Computed values

With DFT (r2SCAN), we obtain for Ba4PdZn in C2/c, monoclinic a main component Vzz of the EFG tensor at Pd of 3.84 ×10²¹ V/m², an EFG asymmetry parameter η at the Pd site of 0.52, a magnitude of CQ(Pd) of 61.2 MHz, a position of the highest-frequency peak in the palladium NQR spectrum of 17.5 MHz, a main component Vzz of the EFG tensor at Zn of 2.02 ×10²¹ V/m² and an EFG asymmetry parameter η at the Zn site of 0.71.

Calculations on kesterite-type Cu2ZnSnSe4 with HSE06+SOC yield an intrinsic charge-carrier density (ni, 600 K) of 1e+16 cm^-3 and an intrinsic charge-carrier density (ni, 900 K) of 2.6e+17 cm^-3.

Calculations on V2O5 in Fdd2, orthorhombic with DFT (r2SCAN) yield a mean Bader atomic volume of vanadium of 8.0 Å3 and a mean Bader atomic volume of oxygen of 19.6 Å3.

With DFT (r2SCAN), we obtain for Na5Tm4Si4O16F in I-4, tetragonal an electron effective mass m* of 0.50 m_0.

With r2SCAN+rVV10, we obtain for Sb3Se4 in C2/m, monoclinic a second-order elastic constant C44 of 8.9 GPa, a second-order elastic constant C55 of 13.4 GPa, a second-order elastic constant C66 of 4.2 GPa, a second-order elastic constant C15 of -4.2 GPa, a second-order elastic constant C25 of -3.2 GPa and a second-order elastic constant C35 of -2.6 GPa.

With DFT (r2SCAN), we obtain for MnAu6Zn12 in R-3, rhombohedral a DOS at EF of 0.26 per eV per atom.

With DFT (r2SCAN), we obtain for Sr3Al4Ge2 in P-62m a shortest Al–Ge bond length of 2.87 Å, a nearest-neighbour spacing d(Al–Al) of 2.90 Å and a shortest Sr–Al bond length of 3.11 Å.

With DFT (r2SCAN), we obtain for Cd at the Sb position (site 3 of 3) in La4Ni3Sb8 in Fmm2, orthorhombic (1/16 substitution) a cell parameter a of 8.851 Å, a lattice parameter b of 8.879 Å, a lattice parameter c of 19.99 Å, an average of the 3 shortest interatomic distances from the doping site of 2.661 Å and a volume change per atom of 0.394 %.

With DFT (r2SCAN), we obtain for Li(O2)4 in R-3m, rhombohedral a nearest-neighbour spacing d(O–O) of 1.20 Å and a shortest Li–O bond length of 2.10 Å.

Calculations on Ga2Al4O9 in P-3c1, trigonal with DFT (r2SCAN) yield a low-frequency dielectric constant of 11.3.

Calculations on Na2SnTeO6 in P2_1/c, monoclinic (600 K) with DFT (r2SCAN) yield a lattice thermal conductivity κL in the a direction of 3.3 W/m-K, a κ_lat (b axis) of 3.1 W/m-K and a κL,c of 3.4 W/m-K.

With hybrid DFT (HSE06), we obtain for KSbO2 in C2/c, monoclinic a computed energy band gap of 2.81 eV.

Calculations on N at the O position in triclinic Ag2Mo2O7 (2i site, fractional coordinates 0.14, 0.75, 0.84, in equilibrium with the competing phases the host would decompose into) with r2SCAN with HSE06 band edges yield a ΔEf(q = +3) with the Fermi energy at the VBM of 2.52 eV, a ΔEf(q = +2) with the Fermi energy at the VBM of 3.04 eV, a ΔEf(q = 0) with the Fermi energy at the VBM of 4.19 eV and a ΔEf(q = -1) with the Fermi energy at the VBM of 5.24 eV.

With DFT (r2SCAN), we obtain for UIr2Si2 in P4/nmm, tetragonal an absolute value of the spin moment μS at the U site (SOC included) of 1.92 Bohr magnetons.

With DFT (LDA), we obtain for BaPdNiAl in R3m, rhombohedral a DOS within ~0.2 eV of EF of 0.509 states/eV per atom and an average Fermi velocity of 4.411 10⁵ m/s.

With DFT (r2SCAN), we obtain for Y3SiS2 in Immm, orthorhombic a magnetization M of 0.00 Bohr magnetons per atom.

With DFT (r2SCAN), we obtain for Al2CrS4 in I-4, tetragonal a mean combined spin moment of each Cr atom and the polarization it induces of 4 Bohr magnetons.

Calculations on NpO2(IO3) in Pna2_1, orthorhombic with r2SCAN and HSE06 (remark: signs depend on the cell's orientation) yield a piezoelectric constant e15 of -0.47 C/m2, a piezoelectric constant e24 of -0.38 C/m2, a piezoelectric constant e31 of -0.53 C/m2, a piezoelectric constant e32 of -0.27 C/m2 and a piezoelectric constant e33 of -0.81 C/m2.

With r2SCAN+U, we obtain for LiGaUCl6 in P-31c, trigonal a ΔE_hull of 115 meV atom⁻¹ and a calculated density of 3.43 g/cm3.

With DFT (r2SCAN), we obtain for Ta3Mn8Ga in P3m1, trigonal a magnetization M of 0.00 Bohr magnetons per atom.

With r2SCAN+rVV10, we obtain for Ba3GaSb in C2/m a vF,rms of 2.82 ×10⁵ m/s and a max. plasma freq. of 1.09 eV.

With DFT (r2SCAN), we obtain for Sc4CoCu2Zn in R-3m, rhombohedral an occupation n_3d per Sc atom of 2.0, an EF-referenced center of mass of the occupied Sc 3d partial DOS of -1.76 eV, an occupation n_3d per Co atom of 7.9, an EF-referenced center of mass of the occupied Co 3d partial DOS of -1.89 eV, an occupation n_3d per Cu atom of 9.7 and an EF-referenced center of mass of the occupied Cu 3d partial DOS of -3.31 eV.

With rev-vdW-DF2, we obtain for HgSnBi2 in Fm-3m, cubic (at a pressure of 1.5 GPa) (remark: doubtful) a DOS within ~0.2 eV of EF of 0.639 states/eV per atom and an average Fermi velocity of 8.490 10⁵ m/s.

With DFT (r2SCAN), we obtain for Mg6ZnIn5 in P2/m, monoclinic an occupation n_3d per Zn atom of 10, an EF-referenced center of mass of the occupied Zn 3d partial DOS of -7.44 eV, an occupation n_5s per In atom of 1.5, an EF-referenced center of mass of the occupied In 5s partial DOS of -5.50 eV, an occupation n_5p per In atom of 2.9 and an EF-referenced center of mass of the occupied In 5p partial DOS of -2.99 eV.